Simulation summary

Task: estimate the r2SCAN+rVV10 result for tetragonal CsAlSi in P4/nmm, No. 129.
Answer: E_hull 0.0 meV atom⁻¹, cohesive energy (E_coh) 3.26 eV atom⁻¹, D(EF) 0.17 per eV per atom, unenhanced Sommerfeld coefficient γ 1.20 mJ/(mol K²) and density ρ 3.72 g cm⁻³

Q: What does PBEsol+DMFT give for monoclinic PdV2Te6 in C2/m, No. 12?
A: The Sommerfeld coefficient is 27.513 mJ/(mol K²).

Task: estimate the r²SCAN result for tetragonal Fe3Co2Rh in P4/mmm, No. 123.
Answer: E_hull 9 meV atom⁻¹, cohesive energy (E_coh) 5.03 eV atom⁻¹, D(EF) 0.51 per eV per atom, unenhanced Sommerfeld coefficient γ 7.20 mJ/(mol K²) and density ρ 8.87 g cm⁻³

Q: What does PET-OMAD-S (machine-learned potential) give for tetragonal BeGeSb2 in I-42d, No. 122?
A: The lowest ω_opt(Γ) (< 0 if imaginary) is 68.07 cm^-1, the mean linear thermal expansivity at room temperature is 7.399 ×10⁻⁶ K⁻¹, the heat-capacity-weighted average of the mode Grüneisen parameters at room temperature is 0.813, the molar heat capacity at constant pressure and 300 K is 88.76 J/(mol K) and the entropy (298.15 K) is 129.32 J/(mol K).

Task: estimate the r²SCAN result for melt-quenched amorphous W76Zr24 (remark: a learned potential made the glass; some cells are partly ordered).
Answer: total DOS at the Fermi level 0.77 per eV per atom and bare band specific-heat coefficient γb 2.2 ×10⁻⁴ k_B/K per atom

Q: What does r²SCAN give for rhombohedral RhPd3Pt3 in R-3, No. 148?
A: The E_hull is 24 meV atom⁻¹, the cohesive energy (E_coh) is 4.98 eV atom⁻¹, the D(EF) is 1.17 per eV per atom, the unenhanced Sommerfeld coefficient γ is 19.25 mJ/(mol K²), the density ρ is 15.95 g cm⁻³ and the formation energy per atom including spin-orbit coupling is -0.015 eV atom⁻¹.

Task: estimate the PBEsol+DMFT result for cubic Ni3Al in Fm-3m, No. 225.
Answer: Sommerfeld coefficient 7.172 mJ/(mol K²)
In the lab, Ni3Al (Pm-3m) shows a Sommerfeld coefficient of 35.732 mJ/(mol K²).

Q: What does PBEsol+DMFT give for the (001) orthorhombic CoPt2 surface in Cmcm, No. 63 (d_slab = 7.6 Å)?
A: The Sommerfeld coefficient is 63.84 mJ/(mol K²).

Q: What does r²SCAN give for tetragonal Rh2PdSn in P4/mmm, No. 123?
A: The E_hull is 78 meV atom⁻¹, the cohesive energy (E_coh) is 4.84 eV atom⁻¹, the D(EF) is 0.87 per eV per atom, the unenhanced Sommerfeld coefficient γ is 8.20 mJ/(mol K²), the density ρ is 11.63 g cm⁻³ and the formation energy per atom including spin-orbit coupling is -0.277 eV atom⁻¹.

Q: What does PBEsol+DMFT give for orthorhombic CoBiS in Pmn21, No. 31?
A: The Sommerfeld coefficient is 3.177 mJ/(mol K²).

Q: What does PBEsol+DMFT give for cubic TiCr2 in Fd-3m, No. 227?
A: The Sommerfeld coefficient is 4.491 mJ/(mol K²).

Q: What does PBEsol+DMFT give for tetragonal SrPd2GeP in I4mm, No. 107?
A: The Sommerfeld coefficient is 4.305 mJ/(mol K²).

Q: What does r²SCAN give for melt-quenched amorphous Fe88B12 (remark: a learned potential made the glass)?
A: The phonon entropy Sph (T = 300 K) is 3.22 k_B per atom and the ZPE is 43.7 meV atom⁻¹.

Q: What does r²SCAN give for orthorhombic ScZrPdAu in Pmm2, No. 25?
A: The E_hull is 54 meV atom⁻¹, the cohesive energy (E_coh) is 5.03 eV atom⁻¹, the D(EF) is 0.73 per eV per atom, the unenhanced Sommerfeld coefficient γ is 6.84 mJ/(mol K²), the density ρ is 9.66 g cm⁻³ and the formation energy per atom including spin-orbit coupling is -0.734 eV atom⁻¹.

Task: estimate the r2SCAN+rVV10 result for glassy 68.4SiO2-31.6Al2O3 (mol%) (remark: a learned potential made the glass).
Answer: phonon entropy Sph (T = 300 K) 1.67 k_B per atom and ZPE 98.4 meV atom⁻¹

Task: estimate the r²SCAN result for tetragonal Ca2Ir4GaP3 in P-4m2, No. 115.
Answer: E_hull 67 meV atom⁻¹, cohesive energy (E_coh) 5.45 eV atom⁻¹, D(EF) 0.27 per eV per atom, unenhanced Sommerfeld coefficient γ 6.5 mJ/(mol K²), density ρ 10.27 g cm⁻³ and formation energy per atom including spin-orbit coupling -0.864 eV atom⁻¹

Task: estimate the r²SCAN result for Ca2Rh3P3 in Immm.
Answer: E_hull 41 meV atom⁻¹, cohesive energy (E_coh) 4.93 eV atom⁻¹, D(EF) 0.31 per eV per atom, unenhanced Sommerfeld coefficient γ 5.84 mJ/(mol K²) and density ρ 5.95 g cm⁻³

Q: What does r2SCAN+rVV10 give for La4Bi2AsP in P2/m?
A: The E_hull is 33 meV atom⁻¹, the cohesive energy (E_coh) is 5.11 eV atom⁻¹, the D(EF) is 0.09 per eV per atom, the unenhanced Sommerfeld coefficient γ is 1.68 mJ/(mol K²), the density ρ is 6.96 g cm⁻³ and the formation energy per atom including spin-orbit coupling is -1.535 eV atom⁻¹.

Task: estimate the r²SCAN result for Na2CoSe2 in Ibam.
Answer: isochoric heat capacity CV at T = 50 K 47.0 J/(mol K), isochoric heat capacity CV at T = 100 K 89.5 J/(mol K), isochoric heat capacity CV at T = 200 K 113.5 J/(mol K), isochoric heat capacity CV at T = 298 K 119.5 J/(mol K), isochoric heat capacity CV at T = 600 K 123.5 J/(mol K) and isochoric heat capacity CV at T = 1000 K 124.0 J/(mol K)

Task: estimate the PBEsol+DMFT result for tetragonal Ti3Pd2 in P4/mmm, No. 123.
Answer: Sommerfeld coefficient 15.900 mJ/(mol K²)

Q: What does r2SCAN+rVV10 give for SnSiS3 in P21/c?
A: The isochoric heat capacity CV at T = 50 K is 33.0 J/(mol K), the isochoric heat capacity CV at T = 100 K is 63.0 J/(mol K), the isochoric heat capacity CV at T = 200 K is 94.5 J/(mol K), the isochoric heat capacity CV at T = 298 K is 108.0 J/(mol K), the isochoric heat capacity CV at T = 600 K is 120.0 J/(mol K) and the isochoric heat capacity CV at T = 1000 K is 123.0 J/(mol K).

Task: estimate the r²SCAN result for orthorhombic La2Ni3Zn in Fmmm, No. 69.
Answer: E_hull 49 meV atom⁻¹, cohesive energy (E_coh) 4.16 eV atom⁻¹, D(EF) 0.95 per eV per atom, unenhanced Sommerfeld coefficient γ 13.50 mJ/(mol K²) and density ρ 7.19 g cm⁻³

Task: estimate the r²SCAN result for orthorhombic ScZr2 in Cmcm, No. 63.
Answer: S_vib(50 K) 9.6 J/(mol K), S_vib(100 K) 36.0 J/(mol K), S_vib(200 K) 78.6 J/(mol K), S_vib(298 K) 106.5 J/(mol K), S_vib(600 K) 157.5 J/(mol K) and S_vib(1000 K) 195.3 J/(mol K)

Task: estimate the r²SCAN result for orthorhombic LaFe2C2 in Fddd, No. 70.
Answer: E_hull 152 meV atom⁻¹, cohesive energy (E_coh) 5.74 eV atom⁻¹, D(EF) 0.41 per eV per atom, unenhanced Sommerfeld coefficient γ 4.80 mJ/(mol K²) and density ρ 7.55 g cm⁻³